Computed values

r2SCAN+U shifted to the HSE06 gap run on CsMnMo₂O₈ in C2/m finished: E_onset (direct absorption, α = 1/μm) = 4.26 eV, calculated absorption edge offset above Eg = 1.10 eV, E_onset (direct absorption, α = 10/μm) = 4.49 eV, linear absorption coefficient (direct transitions, 589 nm) = 0.00 per μm, maximum theoretical PV efficiency for a 0.5-micrometer-thick absorber (direct absorption only) = 0.1 %
r2SCAN+U shifted to the HSE06 gap run on AcCrTeO₆ in P312 finished: E_onset (direct absorption, α = 1/μm) = 4.64 eV, calculated absorption edge offset above Eg = 0.54 eV, E_onset (direct absorption, α = 10/μm) = 5.31 eV, linear absorption coefficient (direct transitions, 589 nm) = 0.00 per μm, maximum theoretical PV efficiency for a 0.5-micrometer-thick absorber (direct absorption only) = 0.0 %
r2SCAN shifted to the HSE06 gap run on Cs₂TlTiOF₅ in I4mm finished: E_onset (direct absorption, α = 1/μm) = 5.83 eV, calculated absorption edge offset above Eg = 0.75 eV, E_onset (direct absorption, α = 10/μm) = 6.59 eV, linear absorption coefficient (direct transitions, 589 nm) = 0.00 per μm, maximum theoretical PV efficiency for a 0.5-micrometer-thick absorber (direct absorption only) = 0.0 %
r2SCAN+rVV10 shifted to the HSE06 gap run on C16H19NO3S in P1 finished: E_onset (direct absorption, α = 1/μm) = 3.51 eV, calculated absorption edge offset above Eg = 0.06 eV, E_onset (direct absorption, α = 10/μm) = 3.51 eV, linear absorption coefficient (direct transitions, 589 nm) = 0.00 per μm, maximum theoretical PV efficiency for a 0.5-micrometer-thick absorber (direct absorption only) = 1.2 %
r2SCAN shifted to the HSE06 gap run on K₂AuOH in P2₁/m finished: E_onset (direct absorption, α = 1/μm) = 3.16 eV, calculated absorption edge offset above Eg = 0.43 eV, E_onset (direct absorption, α = 10/μm) = 3.19 eV, linear absorption coefficient (direct transitions, 589 nm) = 0.00 per μm, maximum theoretical PV efficiency for a 0.5-micrometer-thick absorber (direct absorption only) = 2.6 %
r2SCAN shifted to the HSE06 gap run on monoclinic K₃YF₆ finished: E_onset (direct absorption, α = 1/μm) = 8.90 eV, calculated absorption edge offset above Eg = 0.16 eV, E_onset (direct absorption, α = 10/μm) = 9.60 eV, linear absorption coefficient (direct transitions, 589 nm) = 0.00 per μm, maximum theoretical PV efficiency for a 0.5-micrometer-thick absorber (direct absorption only) = 0.0 %
r2SCAN+rVV10 shifted to the HSE06 gap run on Tl(IO3)3 in R-3 finished: E_onset (direct absorption, α = 1/μm) = 3.62 eV, calculated absorption edge offset above Eg = 0.05 eV, E_onset (direct absorption, α = 10/μm) = 4.00 eV, linear absorption coefficient (direct transitions, 589 nm) = 0.00 per μm, maximum theoretical PV efficiency for a 0.5-micrometer-thick absorber (direct absorption only) = 0.8 %
r2SCAN+rVV10 shifted to the HSE06 gap run on C₄H₉Br₃FMnN in P2₁ finished: E_onset (direct absorption, α = 1/μm) = 5.07 eV, calculated absorption edge offset above Eg = 0.02 eV, E_onset (direct absorption, α = 10/μm) = 5.19 eV, linear absorption coefficient (direct transitions, 589 nm) = 0.00 per μm, maximum theoretical PV efficiency for a 0.5-micrometer-thick absorber (direct absorption only) = 0.0 %
r2SCAN shifted to the HSE06 gap run on CdSb₂O₆ in P3̄1m finished: E_onset (direct absorption, α = 1/μm) = 3.88 eV, calculated absorption edge offset above Eg = 0.34 eV, E_onset (direct absorption, α = 10/μm) = 5.08 eV, linear absorption coefficient (direct transitions, 589 nm) = 0.00 per μm, maximum theoretical PV efficiency for a 0.5-micrometer-thick absorber (direct absorption only) = 0.1 %
r2SCAN shifted to the HSE06 gap run on LiAtO₃ in P6₃ finished: E_onset (direct absorption, α = 1/μm) = 4.36 eV, calculated absorption edge offset above Eg = 0.46 eV, E_onset (direct absorption, α = 10/μm) = 4.52 eV, linear absorption coefficient (direct transitions, 589 nm) = 0.00 per μm, maximum theoretical PV efficiency for a 0.5-micrometer-thick absorber (direct absorption only) = 0.0 %
r2SCAN shifted to the HSE06 gap run on ordered Na₁.₅Li₀.₅CO₃ in C2/m finished: E_onset (direct absorption, α = 1/μm) = 7.23 eV, calculated absorption edge offset above Eg = 0.94 eV, E_onset (direct absorption, α = 10/μm) = 8.27 eV, linear absorption coefficient (direct transitions, 589 nm) = 0.00 per μm, maximum theoretical PV efficiency for a 0.5-micrometer-thick absorber (direct absorption only) = 0.0 %
r2SCAN+rVV10 shifted to the HSE06 gap run on C₆H₉CdCl₂N₃S in P1̄ finished: E_onset (direct absorption, α = 1/μm) = 4.27 eV, calculated absorption edge offset above Eg = 0.06 eV, E_onset (direct absorption, α = 10/μm) = 4.28 eV, linear absorption coefficient (direct transitions, 589 nm) = 0.00 per μm, maximum theoretical PV efficiency for a 0.5-micrometer-thick absorber (direct absorption only) = 0.0 %
r2SCAN+rVV10 shifted to the HSE06 gap run on C₁₅H₁₃KN₂OS₂ in P1̄ finished: E_onset (direct absorption, α = 1/μm) = 3.76 eV, calculated absorption edge offset above Eg = 0.75 eV, E_onset (direct absorption, α = 10/μm) = 3.82 eV, linear absorption coefficient (direct transitions, 589 nm) = 0.00 per μm, maximum theoretical PV efficiency for a 0.5-micrometer-thick absorber (direct absorption only) = 1.7 %
r2SCAN+U shifted to the HSE06 gap run on KU₂(PO₄)₃ in R3̄c finished: E_onset (direct absorption, α = 1/μm) = 3.62 eV, calculated absorption edge offset above Eg = 0.31 eV, E_onset (direct absorption, α = 10/μm) = 6.05 eV, linear absorption coefficient (direct transitions, 589 nm) = 0.00 per μm, maximum theoretical PV efficiency for a 0.5-micrometer-thick absorber (direct absorption only) = 0.9 %
r2SCAN shifted to the HSE06 gap run on CaGaAlS₄ in Cmcm finished: E_onset (direct absorption, α = 1/μm) = 3.63 eV, calculated absorption edge offset above Eg = 0.83 eV, E_onset (direct absorption, α = 10/μm) = 4.69 eV, linear absorption coefficient (direct transitions, 589 nm) = 0.00 per μm, maximum theoretical PV efficiency for a 0.5-micrometer-thick absorber (direct absorption only) = 1.1 %
r2SCAN+rVV10 shifted to the HSE06 gap run on C₁₁H₁₀CrO₃ in P2₁/m finished: E_onset (direct absorption, α = 1/μm) = 4.14 eV, calculated absorption edge offset above Eg = 0.06 eV, E_onset (direct absorption, α = 10/μm) = 4.25 eV, linear absorption coefficient (direct transitions, 589 nm) = 0.00 per μm, maximum theoretical PV efficiency for a 0.5-micrometer-thick absorber (direct absorption only) = 0.0 %
r2SCAN shifted to the HSE06 gap run on Ho₂CuB₈O₁₆ in Pbam (remark: 4f levels left out) finished: E_onset (direct absorption, α = 1/μm) = 5.85 eV, calculated absorption edge offset above Eg = 1.27 eV, E_onset (direct absorption, α = 10/μm) = 6.42 eV, linear absorption coefficient (direct transitions, 589 nm) = 0.00 per μm, maximum theoretical PV efficiency for a 0.5-micrometer-thick absorber (direct absorption only) = 0.0 %
r2SCAN shifted to the HSE06 gap run on ordered Ba₁.₅Ca₁.₅MoN₄ in P2₁2₁2₁ finished: E_onset (direct absorption, α = 1/μm) = 3.36 eV, calculated absorption edge offset above Eg = 0.06 eV, E_onset (direct absorption, α = 10/μm) = 3.58 eV, linear absorption coefficient (direct transitions, 589 nm) = 0.00 per μm, maximum theoretical PV efficiency for a 0.5-micrometer-thick absorber (direct absorption only) = 2.0 %
r2SCAN shifted to the HSE06 gap run on AcBiV2O8 in I-4m2 finished: E_onset (direct absorption, α = 1/μm) = 4.80 eV, calculated absorption edge offset above Eg = 0.22 eV, E_onset (direct absorption, α = 10/μm) = 4.83 eV, linear absorption coefficient (direct transitions, 589 nm) = 0.00 per μm, maximum theoretical PV efficiency for a 0.5-micrometer-thick absorber (direct absorption only) = 0.0 %
r2SCAN+rVV10 shifted to the HSE06 gap run on C8H14INO2Si in P21 finished: E_onset (direct absorption, α = 1/μm) = 3.48 eV, calculated absorption edge offset above Eg = 0.12 eV, E_onset (direct absorption, α = 10/μm) = 5.38 eV, linear absorption coefficient (direct transitions, 589 nm) = 0.00 per μm, maximum theoretical PV efficiency for a 0.5-micrometer-thick absorber (direct absorption only) = 1.1 %
r2SCAN shifted to the HSE06 gap run on Sc2O3 in Pna21 finished: E_onset (direct absorption, α = 1/μm) = 6.12 eV, calculated absorption edge offset above Eg = 0.13 eV, E_onset (direct absorption, α = 10/μm) = 6.39 eV, linear absorption coefficient (direct transitions, 589 nm) = 0.00 per μm, maximum theoretical PV efficiency for a 0.5-micrometer-thick absorber (direct absorption only) = 0.0 %
r2SCAN+rVV10 shifted to the HSE06 gap run on CsPbHoCl6 in P312 (remark: 4f levels left out) finished: E_onset (direct absorption, α = 1/μm) = 5.67 eV, calculated absorption edge offset above Eg = 0.11 eV, E_onset (direct absorption, α = 10/μm) = 5.72 eV, linear absorption coefficient (direct transitions, 589 nm) = 0.00 per μm, maximum theoretical PV efficiency for a 0.5-micrometer-thick absorber (direct absorption only) = 0.0 %
r2SCAN+rVV10 shifted to the HSE06 gap run on C₁₀H₂₄Cl₄CuN₄S₂ in P1̄ finished: E_onset (direct absorption, α = 1/μm) = 3.06 eV, calculated absorption edge offset above Eg = 0.02 eV, E_onset (direct absorption, α = 10/μm) = 4.05 eV, linear absorption coefficient (direct transitions, 589 nm) = 0.00 per μm, maximum theoretical PV efficiency for a 0.5-micrometer-thick absorber (direct absorption only) = 1.2 %
r2SCAN shifted to the HSE06 gap run on MgZnPdF6 in P-31c finished: E_onset (direct absorption, α = 1/μm) = 4.31 eV, calculated absorption edge offset above Eg = 0.01 eV, E_onset (direct absorption, α = 10/μm) = 4.33 eV, linear absorption coefficient (direct transitions, 589 nm) = 0.00 per μm, maximum theoretical PV efficiency for a 0.5-micrometer-thick absorber (direct absorption only) = 0.0 %
r2SCAN+rVV10 shifted to the HSE06 gap run on C₁₁H₁₀Br₂O₂ in P1̄ finished: E_onset (direct absorption, α = 1/μm) = 4.93 eV, calculated absorption edge offset above Eg = 0.00 eV, E_onset (direct absorption, α = 10/μm) = 4.97 eV, linear absorption coefficient (direct transitions, 589 nm) = 0.00 per μm, maximum theoretical PV efficiency for a 0.5-micrometer-thick absorber (direct absorption only) = 0.0 %
r2SCAN shifted to the HSE06 gap run on AlNb₃(AsO₄)₆ in R3 finished: E_onset (direct absorption, α = 1/μm) = 4.95 eV, calculated absorption edge offset above Eg = 0.07 eV, E_onset (direct absorption, α = 10/μm) = 5.23 eV, linear absorption coefficient (direct transitions, 589 nm) = 0.00 per μm, maximum theoretical PV efficiency for a 0.5-micrometer-thick absorber (direct absorption only) = 0.0 %
r2SCAN+rVV10 shifted to the HSE06 gap run on C₃H₅N₅O₆ in P1̄ finished: E_onset (direct absorption, α = 1/μm) = 3.69 eV, calculated absorption edge offset above Eg = 0.04 eV, E_onset (direct absorption, α = 10/μm) = 3.73 eV, linear absorption coefficient (direct transitions, 589 nm) = 0.00 per μm, maximum theoretical PV efficiency for a 0.5-micrometer-thick absorber (direct absorption only) = 0.6 %
r2SCAN shifted to the HSE06 gap run on Ba₃Sc₂O₅Se in P4/mmm finished: E_onset (direct absorption, α = 1/μm) = 4.07 eV, calculated absorption edge offset above Eg = 0.64 eV, E_onset (direct absorption, α = 10/μm) = 4.78 eV, linear absorption coefficient (direct transitions, 589 nm) = 0.00 per μm, maximum theoretical PV efficiency for a 0.5-micrometer-thick absorber (direct absorption only) = 0.1 %
r2SCAN shifted to the HSE06 gap run on KNp(AsO₄)₂ in C2/m finished: E_onset (direct absorption, α = 1/μm) = 2.98 eV, calculated absorption edge offset above Eg = 0.03 eV, E_onset (direct absorption, α = 10/μm) = 3.25 eV, linear absorption coefficient (direct transitions, 589 nm) = 0.00 per μm, maximum theoretical PV efficiency for a 0.5-micrometer-thick absorber (direct absorption only) = 4.3 %
r2SCAN shifted to the HSE06 gap run on Fr₃PbHg₂F₉ in P3̄m1 finished: E_onset (direct absorption, α = 1/μm) = 4.11 eV, calculated absorption edge offset above Eg = 1.40 eV, E_onset (direct absorption, α = 10/μm) = 4.17 eV, linear absorption coefficient (direct transitions, 589 nm) = 0.00 per μm, maximum theoretical PV efficiency for a 0.5-micrometer-thick absorber (direct absorption only) = 0.0 %
r2SCAN+rVV10 shifted to the HSE06 gap run on C₁₄H₁₃BrF₄N₂O in P1̄ finished: E_onset (direct absorption, α = 1/μm) = 4.34 eV, calculated absorption edge offset above Eg = 0.26 eV, E_onset (direct absorption, α = 10/μm) = 4.40 eV, linear absorption coefficient (direct transitions, 589 nm) = 0.00 per μm, maximum theoretical PV efficiency for a 0.5-micrometer-thick absorber (direct absorption only) = 0.0 %
r2SCAN+rVV10 shifted to the HSE06 gap run on Rb₂SiSeS₂ in C2/m finished: E_onset (direct absorption, α = 1/μm) = 4.20 eV, calculated absorption edge offset above Eg = 0.69 eV, E_onset (direct absorption, α = 10/μm) = 4.60 eV, linear absorption coefficient (direct transitions, 589 nm) = 0.00 per μm, maximum theoretical PV efficiency for a 0.5-micrometer-thick absorber (direct absorption only) = 0.0 %